DFT results

NaSc2S3 (P-3m1) / DFT (r2SCAN) / cell volume (Z = 1): 115.3 Å³
ZnCd3S4 (Cm) / PET-OMat-S (machine-learned potential) / cell volume (16 atoms): 393.5 Å³
Ti7TaSiC3 (Cm) / DFT-PBE / cell volume: 356.7 Å³ / number of atoms in the cell: 24
PbCdTe2 (R-3m) / PET-OMat-S (machine-learned potential) / cell volume (hexagonal axes): 384.3 Å³ / number of formula units Z: 3
ZrTa2O7 (Pnna) / DFT (r2SCAN) / cell volume (40 atoms): 492.0 Å³
GeSi2O6 (C2) / rigid-ion Morse (force field) / cell volume: 247.3 Å³ / number of atoms in the cell: 18 / volume per atom: 13.74 Å³
BeCu2 (I4/mmm) / DFT (r2SCAN) / cell volume: 61.00 Å³ / number of atoms in the cell: 6 / volume per atom: 10.17 Å³
C9Si7 (P3m1) / GFN1-xTB (tight binding) / cell volume: 175.7 Å³ / number of atoms in the cell: 16 / volume per atom: 10.98 Å³